At the r2SCAN level, Y2Be2SiO7 [P-421m] (at 600 K) shows a cubic-to-harmonic force ratio in percent at classical thermal displacements of 20, a four-phonon scattering as a percentage of all scattering of heat-carrying phonons of 10 and a coherence contribution to lattice thermal conductivity in percent of 22. At the r2SCAN+U level, AlVSbO6 [P4_2nm] (at 300 kelvin) shows a cubic-to-harmonic force ratio in percent at classical thermal displacements of 12, a four-phonon scattering as a percentage of all scattering of heat-carrying phonons of 2 and a coherence contribution to lattice thermal conductivity in percent of 2.